Cs3PdF5 (space group P4/mmm) was studied in HSE, where its theoretical band gap equals 4.55 eV. Ba2AlTaO6 (space group P4/mmm) was studied in GW (G0W0 from PBE), where its theoretical band gap equals 2.50 eV. Measurements on GaP (F-43m) find a band gap of 2.3 eV (p-type). GaP (same cell size and shape as GaAs) was studied in GGA-PBE, where its theoretical band gap equals 0.92 eV. When Na0.5Bi0.5TiO3 (alloy, R3c) is measured, the optical gap is 3.03 eV (ceramic, direct-gap Tauc extrapolation, UV-visible Tauc plot). Within r²SCAN, NaBiTi2O6 (space group Pc) is found to have a theoretical band gap of 2.83 eV.